DFT results

YHfONS (P3m1) was studied in DFT-r2SCAN, where its unit cell volume equals 76.10 Å³ and its number of atoms in the cell equals 5.

BeTiGe (No. 194) was studied in DFT-r2SCAN, where its unit cell volume (Z = 2) equals 79.74 Å³.